Formula & Space group & Theory & Remark & Result & measured \\
\hline
GaMo4Se8 & R3m & r2SCAN & - & energy above the convex hull 13 meV/atom; atomisation energy per atom 4.21 eV per atom; theoretical density 6.69 g/cc & - \\
Cr(Se$_2$O$_5$)(HSeO$_3$) & No. 14 & r²SCAN+U & - & energy above the convex hull 0.0 meV/atom; theoretical density 3.91 g/cc & - \\
LuB$_6$O$_9$(OH)$_3$ & No. 161 & r2SCAN & - & energy above the convex hull 0.0 meV/atom; atomisation energy per atom 6.22 eV per atom; theoretical density 3.50 g/cc & - \\
CaPu2Se4 & I-42d & r2SCAN & - & energy above the convex hull 13 meV/atom; atomisation energy per atom 4.71 eV per atom; theoretical density 8.06 g/cc; energy of formation including the spin-orbit interaction -2.015 eV per atom & - \\
Ba6RhP2Cl3 & C2/m & r²SCAN+rVV10 & - & energy above the convex hull 0.0 meV/atom; atomisation energy per atom 4.28 eV per atom; theoretical density 4.47 g/cc & - \\
gallium(II) sulfide & No. 12 & r²SCAN+rVV10 & - & energy above the convex hull 36 meV/atom; atomisation energy per atom 3.79 eV per atom; theoretical density 3.88 g/cc & GaS (hexagonal (lamellar), P63/mmc): density = 3.86 g/cm³ \\
C$_{13}$H$_{11}$N$_3$O$_3$S & No. 5 & r²SCAN+rVV10 & - & energy above the convex hull 310 meV/atom; atomisation energy per atom 5.01 eV per atom; theoretical density 1.59 g/cc & - \\
Rb3YU2Te6 & C2/m & r²SCAN+rVV10 & - & energy above the convex hull 1 meV/atom; atomisation energy per atom 4.21 eV per atom; theoretical density 5.72 g/cc; energy of formation including the spin-orbit interaction -1.352 eV per atom & - \\
Fr$_4$CrS$_4$ & No. 137 & r²SCAN+rVV10 & - & energy above the convex hull 0.0 meV/atom; theoretical density 5.32 g/cc; energy of formation including the spin-orbit interaction -1.220 eV per atom & - \\
RbFeCl4 & Pnma & r²SCAN+U+rVV10 & - & energy above the convex hull 0.0 meV/atom; theoretical density 2.64 g/cc & - \\
C$_7$H$_{11}$ClN$_2$OS & No. 5 & r²SCAN+rVV10 & - & energy above the convex hull 208 meV/atom; atomisation energy per atom 4.42 eV per atom; theoretical density 1.48 g/cc & - \\
SrCl2·6H2O & P321 & r²SCAN+rVV10 & - & energy above the convex hull 0.0 meV/atom; atomisation energy per atom 3.71 eV per atom; theoretical density 2.05 g/cc & density = 1.9 g/cm³ \\
gallium(III) selenide & No. 12 & r²SCAN+rVV10 & - & energy above the convex hull 91 meV/atom; atomisation energy per atom 3.44 eV per atom; theoretical density 4.99 g/cc & Ga2Se3 (phase not stated): cohesive energy = 3.37 eV per atom (heats of formation) \\
Cd$_5$MnCl$_{12}$ & No. 12 & r²SCAN+U+rVV10 & - & energy above the convex hull 2 meV/atom; theoretical density 3.95 g/cc & - \\
K$_2$Hg$_2$Te$_2$S & No. 12 & r²SCAN+rVV10 & - & energy above the convex hull 31 meV/atom; atomisation energy per atom 2.33 eV per atom; theoretical density 5.55 g/cc; energy of formation including the spin-orbit interaction -0.709 eV per atom & - \\
RbSb$_3$Se$_5$ & No. 62 & r²SCAN+rVV10 & - & energy above the convex hull 22 meV/atom; atomisation energy per atom 3.03 eV per atom; theoretical density 5.09 g/cc; energy of formation including the spin-orbit interaction -0.501 eV per atom & - \\
zinc phosphide & No. 206 & r2SCAN & - & energy above the convex hull 26 meV/atom; atomisation energy per atom 2.49 eV per atom; theoretical density 4.70 g/cc & Zn3P2 (tetragonal, P42/nmc): density = 4.54 g/cm³ (calculated from unit cell) \\
KNaNpCl6 & P-31c & r²SCAN+rVV10 & - & energy above the convex hull 8 meV/atom; atomisation energy per atom 3.89 eV per atom; theoretical density 3.10 g/cc; energy of formation including the spin-orbit interaction -2.239 eV per atom & - \\
Pr(HPO$_3$)(H$_2$PO$_2$)·2H$_2$O & No. 19 & r²SCAN+rVV10 & 4f levels left out & energy above the convex hull 43 meV/atom; theoretical density 2.83 g/cc & - \\
YBi$_3$V$_4$O$_{16}$ & No. 21 & r2SCAN & - & energy above the convex hull 3 meV/atom; atomisation energy per atom 5.54 eV per atom; theoretical density 5.78 g/cc; energy of formation including the spin-orbit interaction -2.335 eV per atom & - \\
Ba$_2$EuNbO$_6$ & No. 15 & r2SCAN & - & energy above the convex hull 0.0 meV/atom; atomisation energy per atom 6.16 eV per atom; theoretical density 6.61 g/cc & Ba2EuNbO6 (Fm-3m): density = 6.75 g/cm³ \\
KB4O6F & Cc & r2SCAN & - & energy above the convex hull 16 meV/atom; atomisation energy per atom 6.28 eV per atom; theoretical density 2.30 g/cc & - \\
Be$_2$PH & No. 6 & r2SCAN & - & energy above the convex hull 11 meV/atom; atomisation energy per atom 3.56 eV per atom; theoretical density 1.88 g/cc & - \\
Ag$_2$USb$_2$S$_6$ & No. 12 & r2SCAN & - & energy above the convex hull 56 meV/atom; atomisation energy per atom 3.72 eV per atom; theoretical density 5.54 g/cc; energy of formation including the spin-orbit interaction -0.624 eV per atom & - \\